Calculated properties

## NpAl2 (Fd-3m)
DFT-PBEsol results
remark: other calculations of this phase find no net moment
total magnetic moment: 4.12 μB/formula unit

## Na2BaVSe4 (P-421c)
DFT-r2SCAN results
total magnetic moment: 1.00 μB/formula unit

## MgTi2N2 (P-3m1)
DFT-r2SCAN results
remark: the magnetic order is undecided
total magnetic moment: 0.85 μB/formula unit

## Cu16InB15S32 (P-4)
DFT-r2SCAN results
total magnetic moment: 0.00 μB/formula unit

## ZrSiAs (P4/nmm)
DFT-PBEsol results
total magnetic moment: 0.00 μB/formula unit

## Cs5Y9CuAs3Se12 (P321)
r2SCAN+rVV10 results
total magnetic moment: 0.00 μB/formula unit

## KBH4 (P3m1)
r2SCAN+rVV10 results
total magnetic moment: 0.00 μB/formula unit

## Ag4Mn3O8 (R32)
r2SCAN+U results
total magnetic moment: 9.0 μB/formula unit

## TiVInC (P63mc)
DFT-r2SCAN results
remark: the magnetic order is undecided
total magnetic moment: 0.00 μB/formula unit

## OsW2Te4 (P-1)
DFT-r2SCAN results
total magnetic moment: 0.00 μB/formula unit

## NaZr2BTe2 (P-3m1)
r2SCAN+rVV10 results
total magnetic moment: 0.00 μB/formula unit

## Fe3Ni20B6 (Fm-3m)
DFT-r2SCAN results
total magnetic moment: 14.51 μB/formula unit

## Bi3Ga5O12 (P1)
DFT-r2SCAN results
total magnetic moment: 0.00 μB/formula unit

## In2PbFeCl6 (R-3)
DFT-r2SCAN results
remark: another spin order may be lower
total magnetic moment: 4.0 μB/formula unit

## Ba4Fe3O7 (Immm)
r2SCAN+U results
total magnetic moment: 0.00 μB/formula unit

## Mg2TiIn4 (Cmmm)
DFT-r2SCAN results
total magnetic moment: 0.00 μB/formula unit